First-principles data

| Compound | Symmetry | Method | Formation energy [eV per atom] |
|---|---|---|---|
| Zr2Ag | Cmcm | r²SCAN | -0.02 |
| Mg3Cd4S5Se2 | R3m | PBEsol+D3 | -1.01 |